Calculated properties

Task: estimate the r2SCAN+U+rVV10 result for NiKBr4 (space group P-1, No. 2).
Answer: ΔHf -0.89 eV/atom

Task: estimate the r²SCAN result for Ni3S4 (space group C2/m, No. 12).
Answer: ΔHf -0.40 eV/atom
Measurements on Ni3S4 (Fd-3m) find a formation enthalpy of -301.2 kJ/mol (298 K).

Q: What does r2SCAN+rVV10 give for MgBi4Te7 (space group P-3m1, No. 164)?
A: The ΔHf is -0.39 eV/atom.

Task: estimate the r2SCAN+rVV10 result for C10H10Br4Cl2N2O2U (space group P-1, No. 2).
Answer: ΔHf -0.53 eV/atom